First-principles data

## NiCoLa₂ [Amm2, no. 38]
DFT-r2SCAN results
calculated electronic band gap: 0.00 eV

## SnPd₂Rh [P4/mmm, no. 123]
DFT-r2SCAN results
calculated electronic band gap: 0.00 eV

## TlGa₅InSb₇ [R3m, no. 160]
HSE12s results
calculated electronic band gap: 0.00 eV

## Bi₂Ga₂SeS [Cm, no. 8], (1+1) SL
MS0 results
calculated electronic band gap: 0.36 eV